Simulation summary

| compound | space group | functional | result |
|---|---|---|---|
| FeRh4CuAl2 | P4/mmm | r2SCAN meta-GGA | μ_Fe 3.44 μB; μ_Rh 0.40 μB |
| Ba2CuZnCr2F14 | C2/c | r2SCAN+U | μ_Cu -0.77 μB; μ_Cr 2.39 μB |
| Rb2Cr2UTe6 (rubidium chromium uranium telluride) | C2/m, monoclinic | r2SCAN+rVV10 | μ_Cr 3.21 μB; μ_U 2.20 μB |
| Sr2ZrIrO6 (strontium zirconium iridium oxide) | P21/c, monoclinic | r2SCAN meta-GGA | μ_Ir 0.46 μB |
| Tl3CmBr6 | P21/c | r2SCAN+rVV10 | site-projected magnetic moment of curium 6.74 μB |
| Ni-Cu compound NiCu4 | I4/mmm, tetragonal | r2SCAN meta-GGA | μ_Ni 0.06 μB |
| C16H8Cl2N6NiO4 | P-1 | r2SCAN+rVV10 | μ_Ni 1.59 μB; μ_Cl 0.11 μB |
| Zr-Pt-Zn compound Zr6PtZn5 | Immm, orthorhombic | r2SCAN meta-GGA | μ_Pt 0.12 μB |